Calculations on orthorhombic Ra<sub>2</sub>ThO<sub>4</sub> (No. 55) with HSE yield a net magnetic moment per f.u. of 0.00 μB.
Calculations on rhombohedral NaSn<sub>2</sub>Sb<sub>2</sub> (No. 166) with vdW-DF-cx yield a net magnetic moment per f.u. of 0.00 μB.
With r²SCAN+D3(BJ), we obtain for monoclinic ZrVS<sub>4</sub> (No. 10) (remark: another spin order may be lower) a net magnetic moment per f.u. of 1.00 μB.
With OFR2, we obtain for CoNi2 (Immm) a net magnetic moment per f.u. of 3.0 μB.